monoclinic Mg3PdGa (space group #6) by r2SCAN meta-GGA → plasma energy ħω_p 4.87 eV, root-mean-square Fermi velocity 7.72 ×10⁵ m/s, ρλ 17.0 ×10⁻¹⁶ Ω m², ωp,min 4.21 eV, maximum plasma energy ħω_p 5.61 eV, ρ0λ along the best axis 14.0 ×10⁻¹⁶ Ω m²
trigonal LaScCu2Ge2 (space group #164) by r2SCAN meta-GGA → plasma energy ħω_p 2.58 eV, root-mean-square Fermi velocity 3.83 ×10⁵ m/s, ρλ 32.1 ×10⁻¹⁶ Ω m², ωp,min 1.67 eV, maximum plasma energy ħω_p 2.92 eV, ρ0λ along the best axis 26.3 ×10⁻¹⁶ Ω m²
orthorhombic CaYSi4 (space group #71) by r2SCAN meta-GGA → plasma energy ħω_p 5.39 eV, root-mean-square Fermi velocity 7.17 ×10⁵ m/s, ρλ 13.2 ×10⁻¹⁶ Ω m², ωp,min 3.67 eV, maximum plasma energy ħω_p 7.09 eV, ρ0λ along the best axis 8.28 ×10⁻¹⁶ Ω m²
triclinic BaAg2SbCl8 (space group #2) by r2SCAN+rVV10 → plasma energy ħω_p 1.26 eV, root-mean-square Fermi velocity 2.47 ×10⁵ m/s, ρλ 80.2 ×10⁻¹⁶ Ω m², ωp,min 0.28 eV, maximum plasma energy ħω_p 1.88 eV, ρ0λ along the best axis 39.4 ×10⁻¹⁶ Ω m²